Computed values

Task: estimate the DFT (r2SCAN) result for Ta₂GeC (No. 194).
Answer: small-sphere absorption in water over the 400–700 nm range 13 μm²/μm³ and small-sphere absorption in water over the 700–1350 nm range 4.5 μm²/μm³

Task: estimate the DFT (r2SCAN) result for SrAu9Al2 (I41/amd).
Answer: small-sphere absorption in water over the 400–700 nm range 31 μm²/μm³ and small-sphere absorption in water over the 700–1350 nm range 2.2 μm²/μm³

Q: What does DFT (r2SCAN) give for La₃Pd₂Ag₉ (No. 71)?
A: The small-sphere absorption in water over the 400–700 nm range is 25 μm²/μm³ and the small-sphere absorption in water over the 700–1350 nm range is 5.6 μm²/μm³.

Task: estimate the DFT (r2SCAN) result for La2IrPt3Sb4 (P-4m2).
Answer: small-sphere absorption in water over the 400–700 nm range 17 μm²/μm³ and small-sphere absorption in water over the 700–1350 nm range 6.7 μm²/μm³

Q: What does DFT (r2SCAN) give for LaAu₂Ga₃ (No. 191)?
A: The small-sphere absorption in water over the 400–700 nm range is 15 μm²/μm³ and the small-sphere absorption in water over the 700–1350 nm range is 4.2 μm²/μm³.

Task: estimate the DFT (r2SCAN) result for Au₃In₂Ga (No. 15).
Answer: small-sphere absorption in water over the 400–700 nm range 8.0 μm²/μm³ and small-sphere absorption in water over the 700–1350 nm range 1.9 μm²/μm³

Task: estimate the DFT (r2SCAN) result for Sc6GeSi2S3 (C2/m).
Answer: small-sphere absorption in water over the 400–700 nm range 19 μm²/μm³ and small-sphere absorption in water over the 700–1350 nm range 6.6 μm²/μm³

Q: What does r²SCAN+rVV10 give for TiTaSe₄ (No. 10)?
A: The small-sphere absorption in water over the 400–700 nm range is 18 μm²/μm³ and the small-sphere absorption in water over the 700–1350 nm range is 7.0 μm²/μm³.

Task: estimate the r²SCAN+rVV10 result for Ba₂Pt₄Bi₃Sb (No. 115).
Answer: small-sphere absorption in water over the 400–700 nm range 21 μm²/μm³ and small-sphere absorption in water over the 700–1350 nm range 7.4 μm²/μm³

Q: What does DFT (r2SCAN) give for ZrV₆Sn₆ (No. 191)?
A: The small-sphere absorption in water over the 400–700 nm range is 13 μm²/μm³ and the small-sphere absorption in water over the 700–1350 nm range is 4.9 μm²/μm³.

Q: What does DFT (r2SCAN) give for CaSc₂MgZn₄ (No. 166)?
A: The small-sphere absorption in water over the 400–700 nm range is 18 μm²/μm³ and the small-sphere absorption in water over the 700–1350 nm range is 7.6 μm²/μm³.

Task: estimate the DFT (r2SCAN) result for La₅Y₂In (No. 42).
Answer: small-sphere absorption in water over the 400–700 nm range 17 μm²/μm³ and small-sphere absorption in water over the 700–1350 nm range 3.9 μm²/μm³

Q: What does DFT (r2SCAN) give for CaPdAg₄ (No. 216)?
A: The small-sphere absorption in water over the 400–700 nm range is 30 μm²/μm³ and the small-sphere absorption in water over the 700–1350 nm range is 3.4 μm²/μm³.

Q: What does DFT (r2SCAN) give for RhZnAl₂ (No. 119)?
A: The small-sphere absorption in water over the 400–700 nm range is 15 μm²/μm³ and the small-sphere absorption in water over the 700–1350 nm range is 7.3 μm²/μm³.

Q: What does r²SCAN+rVV10 give for Rb₂K₃BaBr₆ (No. 12)?
A: The small-sphere absorption in water over the 400–700 nm range is 2.6 μm²/μm³ and the small-sphere absorption in water over the 700–1350 nm range is 11 μm²/μm³.

Task: estimate the DFT (r2SCAN) result for Cu₃Ir₃S₈ (No. 166).
Answer: small-sphere absorption in water over the 400–700 nm range 12 μm²/μm³ and small-sphere absorption in water over the 700–1350 nm range 9.7 μm²/μm³

Q: What does DFT (r2SCAN) give for Hf₅ZrN₅ (No. 12)?
A: The small-sphere absorption in water over the 400–700 nm range is 22 μm²/μm³ and the small-sphere absorption in water over the 700–1350 nm range is 4.6 μm²/μm³.

Q: What does DFT (r2SCAN) give for Ca2AgIn (Fm-3m)?
A: The small-sphere absorption in water over the 400–700 nm range is 31 μm²/μm³ and the small-sphere absorption in water over the 700–1350 nm range is 8.4 μm²/μm³.

Q: What does DFT (r2SCAN) give for ThNi₂Sn₂ (No. 129)?
A: The small-sphere absorption in water over the 400–700 nm range is 16 μm²/μm³ and the small-sphere absorption in water over the 700–1350 nm range is 6.7 μm²/μm³.

Q: What does r²SCAN+rVV10 give for Ba₂SnAs₂ (No. 127)?
A: The small-sphere absorption in water over the 400–700 nm range is 13 μm²/μm³ and the small-sphere absorption in water over the 700–1350 nm range is 10 μm²/μm³.

Task: estimate the DFT (r2SCAN) result for Ca₄IrAg (No. 15).
Answer: small-sphere absorption in water over the 400–700 nm range 37 μm²/μm³ and small-sphere absorption in water over the 700–1350 nm range 6.7 μm²/μm³

Task: estimate the DFT (r2SCAN) result for LaScIn2 (Fm-3m).
Answer: small-sphere absorption in water over the 400–700 nm range 16 μm²/μm³ and small-sphere absorption in water over the 700–1350 nm range 4.1 μm²/μm³

Task: estimate the DFT (r2SCAN) result for HfAu₆In (No. 12).
Answer: small-sphere absorption in water over the 400–700 nm range 14 μm²/μm³ and small-sphere absorption in water over the 700–1350 nm range 2.8 μm²/μm³

Q: What does DFT (r2SCAN) give for YTc2 (P63/mmc)?
A: The small-sphere absorption in water over the 400–700 nm range is 12 μm²/μm³ and the small-sphere absorption in water over the 700–1350 nm range is 3.1 μm²/μm³.